DFT results

DFT-r2SCAN predicts that Au2 Ca2 Mg1 in C2/m has a mean Bader charge (Ca) of 1.38 e, a mean Bader charge (Mg) of 1.40 e and a mean Bader charge (Au) of -2.08 e. DFT-r2SCAN gives Ag2 Ba1 S3 Se1 V1 in P1 a states at the Fermi level of 0.096 per eV per atom. DFT-r2SCAN gives a disordered solid solution of PdSeS (S fraction 0.5) in P4₂/m a mixing energy of 11.0 meV/atom, an interaction parameter of 0.088 eV per shared site, a density of 7.19 g/cm³ and a volume above Vegard's law of 0.0 %. DFT-r2SCAN predicts that Cu1 Sc1 Se2 in P4̄2₁m has a formation energy of -1.28 eV per atom.